DFT results

formula; symmetry; method; result
hexagonal Al₃CuMoNb; No. 186; r²SCAN; "volume of the unit cell 173.8 Å³; number of formula units Z 2; volume per atom 14.48 Å³"
orthorhombic MoNb₆Ru; No. 65; PBEsol; volume of the unit cell (16 atoms) 265.9 Å³
tetragonal Au₁₂Cu₃Mn; No. 123; r²SCAN; "volume of the unit cell 261.6 Å³; number of atoms in the cell 16"
IrRhPt10; I4/mmm; r²SCAN; "volume of the unit cell 361.5 Å³; number of formula units Z 2"
monoclinic AgLaSrTe₃; No. 11; PBEsol; volume of the unit cell (Z = 2) 387.6 Å³
rhombohedral Ba₂InRu₃; No. 166; r²SCAN; "volume of the unit cell (hexagonal axes) 400.1 Å³; number of atoms in the cell 18; volume per atom 22.23 Å³"
rhombohedral CuGe₂PdSi₂; No. 160; PET-OMat-S (machine-learned potential); "volume of the unit cell (hexagonal axes) 302.1 Å³; number of atoms in the cell 18"
monoclinic CdHgS₄Sn₂; No. 10; r²SCAN; "volume of the unit cell 208.3 Å³; number of formula units Z 1; volume per atom 26.04 Å³"
Al4PNSb2; Amm2; PET-OMat-S (machine-learned potential); "volume of the unit cell (Z = 2) 346.1 Å³; volume per atom 21.63 Å³"
tetragonal Mo₄Ta; No. 87; AM05; volume of the unit cell (Z = 2) 156.8 Å³
cubic MgO₆SrTi₂; No. 225; r2SCAN+D3(BJ); "volume of the unit cell 455.8 Å³; number of formula units Z 4; volume per atom 11.39 Å³"
Cu2GeO5; P1; r²SCAN; "volume of the unit cell 797.0 Å³; number of formula units Z 9"
hexagonal HgI₂Mg; No. 194; PBEsol; "volume of the unit cell 326.5 Å³; number of formula units Z 2"
monoclinic Mg₃PtSn; No. 12; r²SCAN; "volume of the unit cell (Z = 4) 415.4 Å³; volume per atom 20.77 Å³"
rhombohedral GeMg₂O₆Sn; No. 146; PBEsol; "volume of the unit cell (hexagonal axes) 316.4 Å³; number of formula units Z 3"
monoclinic Be₆Hg₂Mg₃Te₁₂Zn; No. 8; MACE-MPA-0 (machine-learned potential); volume of the unit cell (48 atoms) 1361 Å³